Simulation summary

When Sn$_3$Zr$_4$GaTe$_4$ (P$\bar{4}$2m, tetragonal) is calculated with r²SCAN, the volume is 23.8 Å³/atom.
When the 99Ru Mössbauer spectrum of Ru$_2$Si (Cm, monoclinic) is calculated with r²SCAN, the mean isomer shift against Ru metal is -0.27 mm/s.
We ran r²SCAN on Ni$_3$ScLa$_2$Ge$_4$ (P$\bar{4}$m2, tetragonal) and found that its volume is 18.6 Å³/atom.
When ZnBaSe$_2$ (Pnma, orthorhombic) is calculated with r²SCAN+rVV10, the volume is 28.9 Å³/atom.
We ran r²SCAN on GaV$_5$ (Cmmm, orthorhombic) and found that its log moment slope with log volume is 4.28 and its hydrostatic bulk modulus is 144 GPa.
We ran r²SCAN+rVV10 on Ga2Te5 (C2/m) and found that its exfoliation energy is 18.2 meV/Å², its exfoliation energy is 88 meV/atom, its layer ionisation energy is 5.14 eV and its layer electron affinity is 3.99 eV.
We ran HSE06 + spin-orbit coupling on In0.6875Ga0.3125As0.625P0.375/CdS on InP(110) and found that its hole barrier from the first layer into the second is 1.25 eV, its calculated first layer's gap is 0.833 eV and its calculated second layer's gap is 2.09 eV.
We ran r²SCAN+rVV10 with HSE06 band edges on O on As's site in SrCa8As6 (R-3) and found that its emission width at 300 K (hole capture at charge 0) is 0.44 eV.
We ran WC on InCu$_3$ (Pm$\bar{3}$m, cubic) and found that its density of states within about 0.4 eV of the Fermi level is 0.296 states/eV per atom.
When BaS2 (Immm) is calculated with N12, the lowest optical phonon at the zone centre (negative if imaginary) is 97.76 cm⁻¹.
We ran r²SCAN on ZnIrNb (P$\bar{6}$2m, hexagonal) and found that its absorption of a small sphere in water (400 to 700 nm) is 10 μm²/μm³ and its absorption of a small sphere in water (700 to 1350 nm) is 4.0 μm²/μm³.
We ran r²SCAN+rVV10 with HSE06 band edges on TiSi$_2$(001) [Fddd] on top of cubic Li$_3$Sb(111) (remark: this method failed a lab check: a barrier's change between two metals on one substrate) and found that its electron barrier is 0.331 eV and its hole barrier is 0.697 eV.